Compound	Symmetry	Method	Field gradient Vzz (Rb) [×10²¹ V/m²]	Field gradient's asymmetry (Rb)	Quadrupole coupling size (Rb) [MHz]	Highest NQR line (Rb) [MHz]	Field gradient Vzz (Be) [×10²¹ V/m²]	Field gradient's asymmetry (Be)
rubidium beryllium iodide RbBeI3	C2/m	r2SCAN+rVV10	1.49	0.46	4.83	2.50	-0.157	0.71